According to DFT (r2SCAN), MnCo4In (space group F-43m, #216) has an avg. Bader charge (Mn) of 0.62 e, an avg. Bader charge (Co) of -0.26 e and an avg. Bader charge (In) of 0.40 e.
According to DFT (r2SCAN), HfZrCuZn (space group P4mm, #99) has an avg. Bader charge (Hf) of 1.23 e, an avg. Bader charge (Zr) of 1.16 e, an avg. Bader charge (Cu) of -1.26 e and an avg. Bader charge (Zn) of -1.12 e.
According to r2SCAN+rVV10, C6H6BrNO2 (space group P2_1/c, #14) has an avg. Bader charge (C) of 0.46 e, an avg. Bader charge (H) of 0.29 e, an avg. Bader charge (O) of -1.22 e, an avg. Bader charge (N) of -1.35 e and an avg. Bader charge (Br) of -0.72 e.
At the r2SCAN+rVV10 level, FrTlCl3 (space group Fm-3m, #225) shows an avg. Bader charge (Fr) of 0.90 e, an avg. Bader charge (Tl) of 1.07 e and an avg. Bader charge (Cl) of -0.66 e.
At the DFT (r2SCAN) level, Sr2BiRhO6 (space group C2/m, #12) shows an avg. Bader charge (Sr) of 1.63 e, an avg. Bader charge (Bi) of 2.41 e, an avg. Bader charge (Rh) of 1.47 e and an avg. Bader charge (O) of -1.19 e.
At the DFT (r2SCAN) level, Ti6Rh5Ge (space group Immm, #71) shows an avg. Bader charge (Ti) of 1.34 e, an avg. Bader charge (Rh) of -1.41 e and an avg. Bader charge (Ge) of -1.00 e.
At the DFT (r2SCAN) level, MnHC2O3 (space group P21/c) shows an avg. Bader charge (Mn) of 1.58 e, an avg. Bader charge (H) of 0.62 e, an avg. Bader charge (C) of 0.87 e and an avg. Bader charge (O) of -1.31 e.
At the DFT (r2SCAN) level, Mg2Pd8Zn (space group P4/mmm, #123) shows an avg. Bader charge (Mg) of 1.62 e, an avg. Bader charge (Pd) of -0.46 e and an avg. Bader charge (Zn) of 0.48 e.
At the DFT (r2SCAN) level, Y3S2 (space group R-3c) shows an avg. Bader charge (Y) of 1.24 e and an avg. Bader charge (S) of -1.85 e.
According to r2SCAN+rVV10, C15H16BrNO4 (space group P2_1, #4) has an avg. Bader charge (C) of 0.33 e, an avg. Bader charge (H) of 0.09 e, an avg. Bader charge (O) of -1.24 e, an avg. Bader charge (N) of -1.33 e and an avg. Bader charge (Br) of -0.06 e.
At the r2SCAN+U level, CrP4O11 (space group P-1, #2) shows an avg. Bader charge (Cr) of 1.62 e, an avg. Bader charge (P) of 3.88 e and an avg. Bader charge (O) of -1.56 e.
At the DFT (r2SCAN) level, La3Cu3Au (space group Imm2) shows an avg. Bader charge (La) of 1.26 e, an avg. Bader charge (Cu) of -0.85 e and an avg. Bader charge (Au) of -1.24 e.
At the r2SCAN+rVV10 level, La4SeS3 (space group Pm-3m, #221) shows an avg. Bader charge (La) of 1.57 e, an avg. Bader charge (Se) of -1.54 e and an avg. Bader charge (S) of -1.57 e.
According to DFT (r2SCAN), KNaTeF6 (space group P312, #149) has an avg. Bader charge (K) of 0.92 e, an avg. Bader charge (Na) of 0.91 e, an avg. Bader charge (Te) of 2.74 e and an avg. Bader charge (F) of -0.76 e.
According to DFT (r2SCAN), Zr6FeCu (space group I4/mmm, #139) has an avg. Bader charge (Zr) of 0.48 e, an avg. Bader charge (Fe) of -1.39 e and an avg. Bader charge (Cu) of -1.27 e.
At the DFT (r2SCAN) level, NdCoC2 (space group Cc, #9) shows an avg. Bader charge (Nd) of 1.73 e, an avg. Bader charge (Co) of 0.15 e and an avg. Bader charge (C) of -0.94 e.
According to r2SCAN+U, K3Ag2PuBr9 (space group C2/m, #12) has an avg. Bader charge (K) of 0.89 e, an avg. Bader charge (Ag) of 0.58 e, an avg. Bader charge (Pu) of 2.01 e and an avg. Bader charge (Br) of -0.65 e.
According to DFT (r2SCAN), La2Ta3Ge4 (space group P21/c) has an avg. Bader charge (La) of 1.30 e, an avg. Bader charge (Ta) of 0.78 e and an avg. Bader charge (Ge) of -1.23 e.
At the DFT (r2SCAN) level, La2AuIn2 (space group C2/m, #12) shows an avg. Bader charge (La) of 1.42 e, an avg. Bader charge (Au) of -1.41 e and an avg. Bader charge (In) of -0.72 e.
At the DFT (r2SCAN) level, Fe3Al13 (space group R3c, #161) shows an avg. Bader charge (Fe) of -5.00 e and an avg. Bader charge (Al) of 1.15 e.
At the DFT (r2SCAN) level, K2EuNb5O15 (space group Pbam, #55) shows an avg. Bader charge (K) of 0.88 e, an avg. Bader charge (Eu) of 2.11 e, an avg. Bader charge (Nb) of 2.91 e and an avg. Bader charge (O) of -1.23 e.
At the DFT (r2SCAN) level, Tl2ReF7 (space group C2/c, #15) shows an avg. Bader charge (Tl) of 0.92 e, an avg. Bader charge (Re) of 2.90 e and an avg. Bader charge (F) of -0.68 e.
At the DFT (r2SCAN) level, Cr2FeNi (space group Pmmm, #47) shows an avg. Bader charge (Cr) of 0.39 e, an avg. Bader charge (Fe) of -0.03 e and an avg. Bader charge (Ni) of -0.74 e.
According to DFT (r2SCAN), KCa4(BO3)3 (space group Ama2, #40) has an avg. Bader charge (K) of 0.83 e, an avg. Bader charge (Ca) of 1.62 e, an avg. Bader charge (B) of 2.39 e and an avg. Bader charge (O) of -1.61 e.